Calculations on SrCoSbO5 (P2_1/c) with r²SCAN yield a volume per atom of 12.9 Å³ per atom.
Calculations on Sc2SbSe (R-3m) with r²SCAN yield a volume per atom of 22.8 Å³ per atom.